First-principles data

compound; space group; functional; result
ordered Mo0.5W1.5Nb; P4/mmm; TPSS; volume 16.4 Å³ per atom
MoPt2GeSi2; Pmc21; r2SCAN; "electrons per atom (filled shells, Mo 4d) 5.6; band centre from the Fermi level (filled shells, Mo 4d) -2.91 eV; electrons per atom (filled shells, Pt 5d) 8.9; band centre from the Fermi level (filled shells, Pt 5d) -4.57 eV; electrons per atom (filled shells, Ge 4s) 1.3; band centre from the Fermi level (filled shells, Ge 4s) -9.66 eV"